First-principles data

orthorhombic ordered CaAl1.5Ga2.5 (Amm2), +3% biaxial strain in the (010) plane by GGA-PBEsol (remark: doubtful) -> energy relative to the unstrained cell 12.75 meV/atom
Ag3Te (I4/mmm), (100) surface, 8.5 Å film by GGA-PBEsol -> work function 4.38 eV
HfTiTe6 (P1) by PET-OMat-S (machine-learned potential) (remark: doubtful: it includes the strain energy of another functional's geometry) -> energy of mixing from HfTe3 and TiTe3 in the P21/m structure 3.053 meV/atom
orthorhombic IrGa2 (Cmcm), hole carriers by r2SCAN + SOC (remark: The undoped crystal's own electrons and holes change the coefficient by 10 μV/K or more up to 10²¹ per cm³ at 300 K, up to 10²¹ at 600 K and up to 10²¹ at 900 K, and the second set's often at heavier doping and lower temperature too. Those values hang on the overlap, and on giving electrons and holes the same relaxation time. HSE06 gives these bands no gap) -> Seebeck coefficient at 900 K (doping 1e+18 per cm³) 4 μV/K, Seebeck coefficient at 900 K (doping 1e+19 per cm³) 4 μV/K, Seebeck coefficient at 900 K (doping 1e+20 per cm³) 4 μV/K, Seebeck coefficient at 900 K (doping 1e+21 per cm³) 1 μV/K